Compound & Symmetry & Functional & Result \\
\hline
SnGe$_3$STe$_2$Se & P1 & PBEsol & volume of the unit cell 197.3 Å³; number of atoms in the cell 8; volume per atom 24.67 Å³ \\
ScTiOsO$_6$ & P321 & r²SCAN+U & volume of the conventional unit cell 300.8 Å³; number of formula units Z 3 \\